{"formula": "CuCoW2Nb4", "sg": "R-3m", "xc": "SevenNet-0 (machine-learned potential)", "volume of the unit cell (hexagonal axes) [Å³]": 382.5, "number of atoms in the cell": 24, "volume per atom [Å³]": 15.94}
{"formula": "HBO2", "sg": "Pna21", "xc": "r2SCAN+rVV10", "volume of the unit cell [Å³]": 107.8, "number of formula units Z": 4}